Calculated properties

r2SCAN + spin-orbit coupling run on ZrCo8Zn3 (space group P3m1, No. 156) finished: magnetocrystalline anisotropy K = 1.10 MJ/m³, magneto-crystalline anisotropy energy E_MCA = 0.13 meV per magnetic atom, magnetocrystalline anisotropy field μ₀H_A = 2.9 T, magnetic hardness parameter = 1.23, upper bound on (BH)_max = 182 kJ/m³, μ₀M_spin = 0.96 T
r2SCAN + spin-orbit coupling run on Fe4NiPt5 (space group P4/mmm, No. 123) finished: magnetocrystalline anisotropy K = 7.66 MJ/m³, magneto-crystalline anisotropy energy E_MCA = 1.3 meV per magnetic atom, magnetocrystalline anisotropy field μ₀H_A = 15 T, magnetic hardness parameter = 2.39, upper bound on (BH)_max = 336 kJ/m³, μ₀M_spin = 1.30 T
r2SCAN + spin-orbit coupling run on Ni7Pt5 (space group C2/m, No. 12) finished: magnetocrystalline anisotropy K = 1.15 MJ/m³, magneto-crystalline anisotropy energy E_MCA = 0.16 meV per magnetic atom, magnetocrystalline anisotropy field μ₀H_A = 5.0 T, magnetic hardness parameter = 2.08, upper bound on (BH)_max = 67 kJ/m³, μ₀M_spin = 0.58 T
r2SCAN + spin-orbit coupling run on cesium manganese chloride (space group R-3m, No. 166) finished: magnetocrystalline anisotropy K = -0.10 MJ/m³, magneto-crystalline anisotropy energy E_MCA = -0.087 meV per magnetic atom
r2SCAN + spin-orbit coupling run on MgMnPt4Ga2 (space group C2/m, No. 12) finished: magnetocrystalline anisotropy K = 1.02 MJ/m³, magneto-crystalline anisotropy energy E_MCA = 0.76 meV per magnetic atom, magnetocrystalline anisotropy field μ₀H_A = 6.0 T, magnetic hardness parameter = 2.67, upper bound on (BH)_max = 36 kJ/m³, μ₀M_spin = 0.42 T
r2SCAN + spin-orbit coupling run on NiPt (space group P4/nmm) finished: magnetocrystalline anisotropy K = 2.48 MJ/m³, magneto-crystalline anisotropy energy E_MCA = 0.40 meV per magnetic atom, magnetocrystalline anisotropy field μ₀H_A = 13 T, magnetic hardness parameter = 3.82, upper bound on (BH)_max = 42 kJ/m³, μ₀M_spin = 0.46 T [measured: NiPt (disordered, Fm-3m): saturation moment per atom = 0.25 μB (disordered, vibrating sample magnetometer)]
r2SCAN + spin-orbit coupling run on MnVO4 (space group C2/m, No. 12) finished: magnetocrystalline anisotropy K = 1.28 MJ/m³, magneto-crystalline anisotropy energy E_MCA = 0.57 meV per magnetic atom
r2SCAN + spin-orbit coupling run on Ni14GaSn (space group P4/mmm, No. 123) finished: magnetocrystalline anisotropy K = 0.18 MJ/m³, magneto-crystalline anisotropy energy E_MCA = 0.017 meV per magnetic atom, magnetocrystalline anisotropy field μ₀H_A = 0.86 T, magnetic hardness parameter = 0.90, upper bound on (BH)_max = 56 kJ/m³, μ₀M_spin = 0.53 T